Computed values

Formula & Symmetry & Theory & Average volume per atom [Å3/atom] \\
\hline
InPtTi & P-62m & DFT (r2SCAN) & 17.6 \\